HSE06 + SOC run on SrZn(CO3)2 in R-3, electrons as charge carriers finished: Seebeck coefficient at room temperature and a carrier concentration of 1e+18 cm⁻³ = -490 μV/K, Seebeck coefficient at room temperature and a carrier concentration of 1e+19 cm⁻³ = -294 μV/K, Seebeck coefficient at room temperature and a carrier concentration of 1e+20 cm⁻³ = -121 μV/K, Seebeck coefficient at room temperature and a carrier concentration of 1e+21 cm⁻³ = -32 μV/K
r2SCAN run on icosahedral boron arsenide (B6As) finished: Pugh ratio (K/G) = 1.04, v_l = 11.0 km/s, S-wave velocity V_S = 7.15 km/s, average speed of sound = 7.84 km/s, Debye temperature (Θ_D) = 1113 K, theoretical minimum κ_L = 3.2 W/(m K) [lab value: Debye temperature 940 K (boron carbide type, rhombohedral, from elastic constants, from sound velocities)]
r2SCAN run on LaMnGe3 in I4mm finished: largest spin magnetic moment in an atom-centered sphere = 2.97 Bohr magnetons
LDA run on LaAl4 in I4/mmm finished: heat of formation = -0.35 eV/atom [lab value: LaAl4 (β'): formation enthalpy -176 kJ/mol]
r2SCAN run on Sn5Si10C in P3m1 finished: average volume per atom = 22.8 Å3/atom
r2SCAN run on Si3O3N2 in Ima2, (100) face finished: surface formation energy = 2.56 J/m2
r2SCAN run on Rh2AuZn8 in C2/m finished: rhodium 4d density of states at the Fermi energy per eV per rhodium atom = 0.29, gold 5d density of states at the Fermi energy per eV per gold atom = 0.048, zinc 3d density of states at the Fermi energy per eV per zinc atom = 0.006
r2SCAN run on Y3Sb5O12 in I-43m, at a temperature of 300 K finished: frequency at 50% cumulative lattice thermal conductivity = 40 cm^-1
r2SCAN run on α-BiTaO4 finished: specific heat (300 K) = 0.260 kJ/(kg K)
r2SCAN+rVV10 run on amorphous hafnium aluminum silicon oxynitride (Hf0.65Al0.2Si0.15O0.76N0.76) (remark: a learned potential made the glass; this method failed its lab check; its conductivities tend to be low) finished: AF thermal conductivity at 600 K = 0.933 W/(m K)
r2SCAN shifted to the HSE06 gap run on GdHTe in P-6m2 finished: computed excess of the optical onset over the energy gap = 0.05 eV, threshold energy for direct absorption of 10 per micrometer = 2.87 eV, absorption coefficient at 589 nm from direct transitions = 0.00 per μm, ideal solar cell efficiency η (thickness L = 0.5 μm, direct absorption) = 14.2 %
r2SCAN+rVV10 run on V2Te3 in C2/m, (20-1) face, Te-terminated, with Te and Te beneath finished: m_loc of the uppermost V sites = 1.66 Bohr magnetons
r2SCAN run on Mn2P2S7 in C2 finished: single-crystal elastic constant C44 = 10.9 GPa, single-crystal elastic constant C55 = 10.5 GPa, single-crystal elastic constant C66 = 17.2 GPa, single-crystal elastic constant C15 = -4.1 GPa, single-crystal elastic constant C25 = 4.8 GPa, single-crystal elastic constant C35 = 9.6 GPa
r2SCAN run on LaAuAl6 in P4/mmm finished: density of states within about 0.2 eV of the Fermi energy = 0.263 states/eV per atom
LDA run on ZrV2Te4 in C2/m finished: computed band gap = 0.00 eV
r2SCAN run on Zn2SnO4 in Cmmm finished: F_vib(50 K) = 63 meV/atom, F_vib(100 K) = 61 meV/atom, F_vib(200 K) = 51 meV/atom, F_vib(298 K) = 33 meV/atom, F_vib(600 K) = -58 meV/atom, F_vib(1000 K) = -234 meV/atom
r2SCAN run on Hf2Ir3Al9 in Cmcm finished: heat of formation = -0.83 eV/atom
HSE06 run on C28H20Br2HgN8O2 in P-1, H vacancy finished: ε(0/+1) − E_v = 1.43 eV, E_c − ε(0/+1) = 1.07 eV, ε(-1/0) − E_v = 2.21 eV, E_c − ε(-1/0) = 0.28 eV
r2SCAN run on Ca2Ti3O8 in C2/m finished: CBM effective mass = 2.30 m_e
r2SCAN run on Rb4CeO4 in P-1 finished: average volume per atom = 24.5 Å3/atom
r2SCAN+U run on Na2NiSnF8 in Cmmm finished: CBM effective mass = 0.82 m_e
r2SCAN run on ScNi2B2 in I4/mmm finished: resistivity–mean free path product along the worst axis = 11.8 ×10⁻¹⁶ Ω m², spin polarization P of the electric current = -15 %
PBEsol run on Zn2Sn2BiAsSb2 in P1 finished: density of states within about 0.2 eV of the Fermi energy = 0.042 states/eV per atom
r2SCAN run on B3 BeSe finished: mean static relative permittivity ε_s = 7.5, mean polar phonon frequency = 71 meV, average phonon energy ⟨ħω⟩ = 40 meV
r2SCAN run on La2Ru3Ga5 in Ibam finished: lanthanum 5d density of states at the Fermi energy per eV per lanthanum atom = 0.54, lanthanum 4f density of states at the Fermi energy per eV per lanthanum atom = 0.068, ruthenium 4d density of states at the Fermi energy per eV per ruthenium atom = 0.79, gallium 4s density of states at the Fermi energy per eV per gallium atom = 0.036, gallium 4p density of states at the Fermi energy per eV per gallium atom = 0.33
PBEsol run on TiSiC2 in Pmn21 finished: average volume per atom = 11.6 Å3/atom
r2SCAN run on La4Pt2Ag5 in P2/m finished: lanthanum 5d density of states at the Fermi energy per eV per lanthanum atom = 1.04, lanthanum 4f density of states at the Fermi energy per eV per lanthanum atom = 0.11, platinum 5d density of states at the Fermi energy per eV per platinum atom = 0.13, silver 4d density of states at the Fermi energy per eV per silver atom = 0.041
r2SCAN run on SrCo2Al9 in I41/amd finished: plasma energy = 2.23 eV, square root of the mean-square Fermi velocity = 2.67 ×10⁵ m/s, ρ_0λ product = 28.8 ×10⁻¹⁶ Ω m², smallest principal plasma frequency = 1.68 eV, largest intraband plasma frequency = 3.05 eV, product of bulk resistivity and mean free path (ρ_0λ) along the optimal axis = 16.3 ×10⁻¹⁶ Ω m²
r2SCAN run on CmPt2Sn in P63/mmc finished: mean net Bader charge per curium atom = 1.59 e, mean net atomic charge of Pt from Bader analysis = -1.11 e, mean net atomic charge of Sn from Bader analysis = 0.62 e
r2SCAN+U+rVV10 run on Ag2CoF5 in Pbam finished: main component V_zz of the EFG tensor at Ag = -8.19 ×10²¹ V/m², Ag-site field-gradient asymmetry parameter = 0.19, main component V_zz of the EFG tensor at Co = 10.1 ×10²¹ V/m², Co-site field-gradient asymmetry parameter = 0.01, absolute value of eQV_zz/h at the cobalt nucleus = 103 MHz, highest-frequency Co NQR line = 22.1 MHz
r2SCAN run on BaPbZn2Sb2F2 in P21/m, 2 + 2 superlattice (remark: doubtful: the gap is so narrow that the bands may be inverted) finished: harmonic mean of the directional hole effective masses = 0.259 m_e
r2SCAN + SOC run on AgAuO2 in P21/c, p-type carriers (remark: The undoped crystal's own electrons and holes change the coefficient by 10 μV/K or more up to 10¹⁹ per cm³ at 900 K, and the second set's often at heavier doping and lower temperature too. Those values, of which some even have their sign reversed, hang on the gap, and on giving electrons and holes the same relaxation time. r2SCAN usually makes a gap too narrow. HSE06 gives these bands a gap of 1.85 eV) finished: Seebeck coefficient at 900 K and a carrier concentration of 1e+18 cm⁻³ = -20 μV/K, Seebeck coefficient at 900 K and a carrier concentration of 1e+19 cm⁻³ = 492 μV/K, Seebeck coefficient at 900 K and a carrier concentration of 1e+20 cm⁻³ = 364 μV/K, Seebeck coefficient at 900 K and a carrier concentration of 1e+21 cm⁻³ = 193 μV/K